DFT results

| Compound | Symmetry | Theory | Result |
|---|---|---|---|
| Au6 Mg1 Sc1 | C2/m | r2SCAN meta-GGA | unscreened Drude plasma frequency ħω_p 5.32 eV; unscreened plasma energy (minimum over polarisation directions) 4.96 eV; −ε1/ε2 at 633 nm 0.40; solar absorptance of an opaque sample 35 %; visible light transmittance of a 10 nm film 25 %; width of the hyperbolic frequency range 0.00 eV |
| B4 Re1 U1 | Pbam | r2SCAN meta-GGA | elastic stiffness constant C44 219 GPa; elastic stiffness constant C55 239 GPa; elastic stiffness constant C66 243 GPa |